First-principles data

formula & space group & system & theory & result \\
\hline
ScZrN2 & P4/mmm & (110) surface & the study of adsorption in HSE06 (starting from r2SCAN's structures) & energy of hydrogen adsorption with the Heyd–Scuseria–Ernzerhof (HSE06) functional 0.01 eV; energy of chlorine adsorption with the Heyd–Scuseria–Ernzerhof (HSE06) functional -2.06 eV; difference in adsorption energies (H minus Cl) at the HSE06 level 2.07 eV \\
Hf$_{6}$N$_{5}$ & C2/m & (131) facet & the study of adsorption in HSE06 (starting from r2SCAN's structures) & energy of hydrogen adsorption with the Heyd–Scuseria–Ernzerhof (HSE06) functional -0.299 eV \\
Zr$_{2}$CuSb$_{3}$ & P-4m2 & (001) facet & the study of adsorption in HSE06 (starting from r2SCAN's structures) & energy of hydrogen adsorption with the Heyd–Scuseria–Ernzerhof (HSE06) functional -0.20 eV \\